Computed values

| Compound | Space group | Case | Functional | Remark | ΔE_f [eV] |
|---|---|---|---|---|---|
| GeSi3O8 | C2 | neutral O interstitial, 24-atom cell, from the pure elements | GGA-PBE | doubtful: it includes the strain energy of another functional's geometry | 1.86 |
| YSc4N5 (yttrium scandium nitride) | R-3m, #166 | neutral N vacancy (site 2 of 3), 30-site supercell, all Δμ = 0 relative to the elemental phases | MACE-MPA-0 (machine-learned potential) | - | 3.00 |
| AlBN2 | R3m | neutral Al-on-B antisite, 28-atom cell, from the pure elements | GGA-PBEsol | - | -1.23 |
| GeN8Si5 | I-4, #82 | neutral Si vacancy (site 1 of 2), 28-site supercell, all Δμ = 0 relative to the elemental phases | SevenNet-0 (machine-learned potential) | - | 10.30 |
| Cu2O (copper oxide) | Pn-3m, #224 | neutral interstitial O, oxygen-rich, 24 atoms/cell | r²SCAN | doubtful: it includes the strain energy of another functional's geometry | -0.23 |
| NbMoS4 (niobium molybdenum sulfide) | P-6m2, #187 | neutral S vacancy (next to 3 Nb), 24-site supercell, all Δμ = 0 relative to the elemental phases | PET-OMat-S (machine-learned potential) | doubtful: it includes the strain energy of another functional's geometry | 2.27 |
| InAl2P3 (indium aluminum phosphide) | P3m1, #156 | neutral Al vacancy (site 2 of 2), 24-site supercell, all Δμ = 0 relative to the elemental phases | PET-OMat-S+D3(BJ) (machine-learned potential) | - | 4.89 |
| beta-N4Si3 | - | neutral Si vacancy, silicon-rich, 28 atoms/cell | GGA-PBEsol | doubtful: it includes the strain energy of another functional's geometry | 11.82 |